Simulation summary

Formula, Symmetry, Method, Remark, Magnetic moment [μB/formula unit]
SbFeO3, R3c, PBEsol, not the ground state, 4.75
rhombohedral ThMg₃Ru₄, "R3̄m, No. 166", r2SCAN, -, 0.00